## ordered Si$_{0.75}$Ge$_{0.25}$ [P-4m2]
PET-MAD-S 1.6 (machine-learned potential) results
unit cell volume (4 atoms): 83.05 Å³

## Au$_3$Ga$_2$Pd$_3$ [P-62m]
GGA-PBEsol results
conventional cell volume: 123.7 Å³
number of formula units Z: 1
volume per atom: 15.46 Å³

## ClLi$_5$S$_2$ [P3m1]
r²SCAN results
unit-cell volume (8 atoms): 135.6 Å³
volume per atom: 16.95 Å³

## Pb$_2$SeSn$_2$Te$_3$ [Pmmm]
GGA-PBE results
cell volume V: 264.7 Å³
number of formula units Z: 1
volume per atom: 33.09 Å³

## HgS$_2$Sn$_3$Te$_2$ [Cm]
GGA-PBEsol results
unit-cell volume: 484.0 Å³
number of formula units Z: 2

## bixbyite In$_2$O$_3$ [Ia-3]
r²SCAN results
volume of the conventional unit cell (80 atoms): 1055 Å³

## Ti2GaB2 [P-6m2]
r²SCAN results
unit-cell volume: 59.20 Å³
number of formula units Z: 1
volume per atom: 11.84 Å³

## S$_3$Si$_2$ [P-31m]
r²SCAN+rVV10 results
cell volume V: 192.2 Å³
number of atoms in the cell: 10